LDA run on MgMn₆Ga₃As₃ (P6̄m2, #187) (remark: another spin order may be lower) finished: net moment = 11.52 μB/formula unit
HSE06 run on Fe₂YO (Imma, #74) finished: net moment = 0.11 μB/formula unit